* tetragonal AlInP2 (001) [zincblende (100)]/orthorhombic SrBi2Ta2O9 (100) heterojunction: r²SCAN+rVV10 with HSE06 band edges valence band offset Ev(AlInP2) − Ev(SrBi2Ta2O9) 2.21 eV, conduction band offset Ec(AlInP2) − Ec(SrBi2Ta2O9) 0.657 eV